Computed values

r2SCAN0 run on La5Si3O13 [P63/m] finished: conventional cell volume = 592.2 Å³, number of atoms in the cell = 42
DFT (r2SCAN) run on BaPd3Au9 [C2/m] finished: unit cell volume (26 atoms) = 494.3 Å³
DFT-LDA run on elemental rhodium finished: cell volume V = 53.04 Å³, number of atoms in the cell = 4, volume per atom = 13.26 Å³
r2SCAN+rVV10 run on Ce2N2Te [P-3m1] finished: conventional cell volume (Z = 1) = 100.7 Å³, volume per atom = 20.14 Å³
DFT (r2SCAN) run on Cr4ZnB4 [Immm] finished: volume of the unit cell (Z = 2) = 163.3 Å³
PBE+D3(BJ) run on copper antimony diselenide [P4mm] finished: unit cell volume = 90.10 Å³, number of atoms in the cell = 4, volume per atom = 22.53 Å³
r2SCAN+U+rVV10 run on CuFeSc2O5 [P-6m2] finished: unit-cell volume = 107.5 Å³, number of formula units Z = 1, volume per atom = 11.94 Å³
DFT (r2SCAN) run on ReSTe [F-43m] finished: unit-cell volume (48 atoms) = 1041 Å³, volume per atom = 21.69 Å³
PET-OMat-S (machine-learned potential) run on enargite-type copper selenophosphate finished: volume of the unit cell (16 atoms) = 336.0 Å³, volume per atom = 21.00 Å³
DFT (PBEsol) run on NbNi4 [I4/m] finished: unit cell volume (10 atoms) = 116.1 Å³
DFT (PBEsol) run on BeHgZn2S4 [R3m] finished: volume of the conventional unit cell (hexagonal axes) = 463.5 Å³, number of formula units Z = 3
DFT (PBEsol) run on ordered Ba0.5Ca0.5 [Cmmm] finished: unit cell volume (4 atoms) = 192.8 Å³
DFT (PBE) run on V3B2O8 [C2/m] finished: conventional cell volume = 220.5 Å³, number of formula units Z = 2, volume per atom = 8.480 Å³
hybrid DFT (HSE06) run on RhCu6Ag2 [Imm2] finished: volume of the unit cell (Z = 2) = 242.3 Å³
DFT (r2SCAN) run on AgCuAlInSe4 [I-4] finished: conventional cell volume = 392.5 Å³, number of atoms in the cell = 16, volume per atom = 24.53 Å³
DFT (PBEsol) run on CoPt3Cu3 [R3m] finished: conventional cell volume (hexagonal axes, Z = 3) = 275.2 Å³